Computed values

Compound, Space group, Method, Result
Be1 Cd1 Se2, No. 122, DFT (PBEsol), cell volume V (Z = 4) 346.6 Å³
SrPt2Al9, P6/mmm, MACE-MPA-0 (machine-learned potential), unit cell volume 232.1 Å³; number of atoms in the cell 12; volume per atom 19.34 Å³
CdZn3O4, R3m, r2SCAN meta-GGA, unit cell volume (hexagonal axes) 306.9 Å³; number of atoms in the cell 24
chromium dihydride, No. 166, HSE06+D3, "unit-cell volume (hexagonal axes, 18 atoms) 128.7 Å³"
LiBa4Pa3S12, Im-3m, r²SCAN+rVV10, volume of the unit cell 1108 Å³; number of formula units Z 2
β-mercury sulfide, -, PET-MAD-S 1.6 (machine-learned potential), unit-cell volume 209.1 Å³; number of atoms in the cell 8; volume per atom 26.14 Å³
F5 Hf1 K1, No. 64, r2SCAN meta-GGA, volume of the unit cell 805.3 Å³; number of formula units Z 8
Fe2 Na1 O6 Sr1, No. 225, r2SCAN meta-GGA, volume of the unit cell (Z = 4) 426.0 Å³